At the r2SCAN meta-GGA level, L12 Ni3Si shows a mass per unit volume of 8.15 g/cm3, a formation energy with respect to competing phases of -19 meV atom⁻¹, an E_coh per atom of 5.09 eV atom⁻¹ and a density of states at the Fermi energy of 0.51 per eV per atom. Measurements on it find a density of 7.857 g/cm³ (X-ray). According to r2SCAN meta-GGA, Si0.3B0.15N0.4H0.15 glass (mass density 2.541 g cm⁻³) (remark: a learned potential made the glass) has a static dielectric constant of 8.09. At the r2SCAN meta-GGA level, V2OF5 (C2) (-1.2% biaxial strain in the (001) plane) shows an atomic volume of 12.2 A^3/atom. At the r2SCAN meta-GGA level, Sc2Pd3Cu2 (C2/m) shows a bulk modulus B of 131 GPa. At the r2SCAN meta-GGA level, Au6In (P4/mmm) shows a closest Au–Au contact distance of 2.81 Å and a distance between the nearest gold and indium atoms of 2.86 Å. At the r2SCAN meta-GGA level, LaCoNiAs2 (I-4m2) shows an atomic volume of 17.6 A^3/atom. At the r2SCAN meta-GGA level, La3PdO6 (R-3) shows an atomic volume of 15.5 A^3/atom. According to r²SCAN+rVV10, K6CdTe4 (P6_3mc) has an rms vibrational amplitude of potassium along a single axis at T = 0 K of 0.071 Å, an rms vibrational amplitude of cadmium along a single axis at T = 0 K of 0.047 Å and an rms vibrational amplitude of tellurium along a single axis at T = 0 K of 0.048 Å. At the r²SCAN with spin–orbit coupling level, C10H13NaO9 (P-1) shows a valence-band spin splitting Δ_v of 0.00 meV, a valence-band spin-splitting coefficient α of 0.00 eV Å, a spin splitting of the conduction band of 0.00 meV and a spin-splitting coefficient α for conduction electrons of 0.00 eV Å. According to r2SCAN meta-GGA, SrLaPt10 (Pmmm) has an unscreened free-carrier plasma energy ħω_p of 4.93 eV, a lowest bare plasma energy over all polarisations of 4.33 eV, a plasmonic FOM (−Re ε/Im ε) at 633 nm of 0.32, an opaque-surface solar absorptance α_sol of 34 %, a fraction of daylight transmitted by a 10-nm-thick film of 20 % and a hyperbolic spectral bandwidth Δ(ħω) of 0.00 eV. At the HSE06 with spin–orbit coupling level, ZnIn4P4S (R3m) shows an intrinsic charge-carrier density (n_i, 900 K) of 4e+15 cm⁻³. At the r2SCAN meta-GGA level, P replacing Se in antifluorite Na2Se (1/8 substitution) shows a net spin magnetization integrated over the cell of 1.001 μB and a largest on-site spin moment of 0.335 μB.